Calculations on lithium substituting for magnesium (Li_Mg) in magnesium thioaluminate (MgAl₂S₄) (R3̄m) (in the growth regime where the defect forms most readily) with r²SCAN+rVV10 with HSE06 band edges yield a charge-state 0 formation energy (EF at the VB maximum) of 1.46 eV and a charge-state -1 formation energy (EF at the VB maximum) of 2.23 eV.
With r2SCAN, we obtain for Zn₅Ca₆Si (Cmmm) a Vzz(Si) of -0.92 ×10²¹ V/m² and an asymmetry parameter of the electric field gradient at Si of 0.28.
Calculations on MoTeSe (R3m) with r²SCAN+rVV10 yield an electron band mass of 0.66 m_0.
Calculations on PdSc₆P₂S₃ (C2/m) with r2SCAN yield a bulk modulus K of 100 GPa.
Calculations on Al₂₀V₂Pr (Fd3̄m) with r2SCAN yield an average Bader charge of Pr of 1.15 e, an average Bader charge of V of -0.33 e and an average Bader charge of Al of -0.02 e.
Calculations on fluorine (F) (P6₃/m) (at p = 2 GPa) with HSE06+D3 yield a calculated VBM–CBM gap of 6.56 eV.
With PBEsol, we obtain for PtBaS (P6₃/mmc) a D(E) averaged from about 0.2 eV below to about 0.2 eV above EF of 0.158 states/eV per atom.
With r2SCAN, we obtain for Ga₂Pd₃ (I4/mmm) a hyperbolic spectral bandwidth Δ(ħω) of 0.00 eV and an average interband dielectric loss factor ε″ over the 800–2500 nm band of 14.
With r²SCAN+U, we obtain for CeTl₂KCl₆ (P2₁/c) a separation of the two highest valence bands in the VBM spin channel of 0.00 eV and an energy spacing ΔE between the α- and β-spin valence-band tops of 1.52 eV.
Calculations on Pt₂NiSc₃ (P3̄m1) with r2SCAN yield a hyperbolic spectral bandwidth Δ(ħω) of 0.00 eV and an average interband dielectric loss factor ε″ over the 800–2500 nm band of 14.
With r2SCAN, we obtain for Ga₄RhMg (Pmma) a calculated VBM–CBM gap of 0.00 eV.
Calculations on PbGeSi (C2/m) with r2SCAN (remark: metallic, and in good metals electrons carry most of the heat; the lattice part leaves out scattering by electrons, so may be too high) yield a lowest zone-centre optic mode frequency (negative when imaginary) of 37.18 cm-1, a lattice thermal conductivity at 300 K, averaged over x, y and z of 12.88 W m-1 K-1 and a Tr(κL)/3 at 300 K with zero isotopic mass variance of 13.12 W m-1 K-1.
With HSE06, we obtain for Rh on Mg's site in amorphous MgAl2O4 (mean over sites) (remark: this method failed its lab check; a learned potential made the glass) a (2+/+) CTL above the VBM of 0.67 eV, a (2+/+) CTL below the CBM of 4.51 eV, a (+/0) CTL above the VBM of 2.46 eV, a (+/0) CTL below the CBM of 2.72 eV, a (0/−) CTL above the VBM of 3.79 eV and a (0/−) CTL below the CBM of 1.38 eV.
With HSEsol, we obtain for Bi₃Mn₆SeS₂ (C2/m) a calculated VBM–CBM gap of 0.00 eV.
Calculations on LiNa₃P₂O₇ (C222₁) with r2SCAN yield a high-frequency dielectric constant of 2.32, a vibrational part of the static dielectric constant of 5.03, a refractive index of 1.52, a birefringence of 0.009, a below-bandgap Fresnel reflectance of 0.043 and an electronic part of the polarisability (αel) of 11.1 Å³ per formula unit.
Calculations on Cu4TiTe4 (I-42m) with r2SCAN yield a band gap pressure coefficient of -21.1 meV/GPa, a calculated band gap volume deformation potential of 1.20 eV, a calculated slope of the minimum direct gap vs. ln(V/V0) of -0.27 eV and an incompressibility K of 56.9 GPa.
With r2SCAN, we obtain for Al₃W₅ (P4/mmm) a rigidity modulus of 83 GPa and a Young's modulus E of 220 GPa.
With r²SCAN+rVV10, we obtain for SnPTe₃ (Pc) an electron effective mass for density of states calculations of 2.5 m_0, an electron effective density of states (Nc) at 300 K of 9.9e+19 per cm³, an energy separation between the two lowest conduction bands of 0.12 eV, a mh* of 0.99 m_0, a hole DOS mass mdh of 2.1 m_0 and a valence-band effective DOS at 300 K of 7.4e+19 per cm³.
With r²SCAN+rVV10, we obtain for CdMgTeSe (R3m) (temperature: 300 K) a wavenumber below which vibrational modes carry 50% of the heat current of 33 cm-1 and a wavenumber below which vibrational modes carry 90% of the heat current of 86 cm-1.
Calculations on BiSb₃Te₃S₃ (Cm) with HSE06+SOC yield an intrinsic S at T = 300 K (DOS scattering model) of -50 μV/K, an intrinsic S at T = 600 K (DOS scattering model) of -31 μV/K and an intrinsic S at T = 900 K (DOS scattering model) of -34 μV/K.
With r2SCAN, we obtain for Ti₄CN₃ (R3̄m) a bulk modulus K of 288 GPa.
Calculations on Cu₂OF₂ (Ibam) with r²SCAN+U yield an average QTAIM atomic volume of Cu of 10.1 Å3, an average QTAIM atomic volume of O of 10.6 Å3 and an average QTAIM atomic volume of F of 12.5 Å3.
With r²SCAN+rVV10, we obtain for the tetragonal Cu₂HgSiTe₄(001)/orthorhombic indium(I) bromide (110) interface, coincidence cell 2 an ideal work of separation of 0.437 J/m^2, a minimum interfacial distance of 2.56 Å and a potential step due to the interface dipole of 0.248 eV.
Calculations on niobium(III) oxide (Nb₂O₃) (R3̄) (temperature: 600 K) with r2SCAN yield a κph of 5.7 W m-1 K-1, an isotopically pure κph of 5.7 W m-1 K-1, a lattice thermal conductivity κL for 100 nm grains of 3.8 W m-1 K-1, a lattice thermal diffusivity of 2.0 mm²/s, an isochoric volumetric heat capacity of 2.83 MJ/(m³ K) and a Cv-weighted anharmonic phonon linewidth as % of frequency of 2.0.